Simulation summary

Within DFT-PBEsol, AlBN$_{2}$ (Cm) is found to have an average distance between Al and its 4 nearest neighbours of 1.838 angstrom and an average distance between B and its 4 nearest neighbours of 1.651 angstrom.